Calculated properties

compound  space group  case  method  result
RhTiAs  F4̄3m, #216  -  DFT-r2SCAN  single-crystal elastic constant C11 229 GPa; single-crystal elastic constant C12 142 GPa; single-crystal elastic constant C44 76.9 GPa
ScSb₃Se₆  R3̄m, #166  under biaxial strain of +1% in the (0001) plane  rev-vdW-DF2  mean atomic volume 26.8 Å³ per atom